We ran PET-MAD-S 1.6+D3(BJ) (machine-learned potential) on ZrSSe [C2/m, no. 12] and found that its volume of the unit cell (Z = 4) is 290.3 Å³ and its volume per atom is 24.19 Å³. We ran r2SCAN+rVV10 on GeTe$_{5}$ [Cmcm, no. 63] and found that its volume of the unit cell is 811.1 Å³ and its number of formula units Z is 4. We ran PBEsol on Na$_{5}$Ir$_{2}$HF$_{12}$ [C2, no. 5] and found that its unit cell volume is 535.6 Å³, its number of formula units Z is 2 and its volume per atom is 13.39 Å³. We ran PET-OMat-S (machine-learned potential) on CrCu$_{5}$As (chromium copper arsenide) [P4/mmm, no. 123] (remark: not the ground state; doubtful: it relaxed to a cell whose proportions differ from the given one's by over 8%) and found that its volume of the unit cell (Z = 1) is 98.37 Å³ and its volume per atom is 14.05 Å³.